[hybrid DFT (HSE06)] ordered Mg0.25Zn0.75Se (I-42m, tetragonal): HSE06 birefringence at 248 nm = 0.010, real part of the complex refractive index at 248 nm from HSE06 bands = 2.97